DFT results

- orthorhombic DyOsB2 (No. 62): r²SCAN ρ(300 K) 160.0 micro-ohm cm
- Nb2Ge3 (I4/mmm), on the lattice of W2Ge3: r²SCAN ρ(300 K) 40.5 micro-ohm cm
- orthorhombic LiSc2In (No. 63): GGA-PBEsol (remark: doubtful) ρ(300 K) 53.3 micro-ohm cm
- hexagonal Ti6In2P (No. 189): GGA-PBEsol ρ(300 K) 40.0 micro-ohm cm